We ran SevenNet-l3i5 (machine-learned potential) on Ba3SrZn3Br14 [P31m] (remark: without LO-TO splitting) and found that its highest optical phonon frequency at Γ is 185 1/cm. When AlMnNa₂S₄ [#82] is calculated with r²SCAN, the electron DOS mass m_de is 9.9 m_0, the effective DOS N_c (T = 300 K) is 7.8e+20 cm⁻³, the energy offset of the next same-spin conduction band is 1.30 eV, the hole eff. mass is 2.4 m_0, the hole density-of-states effective mass is 2.6 m_0 and the N_V (300 K) is 1.1e+20 cm⁻³.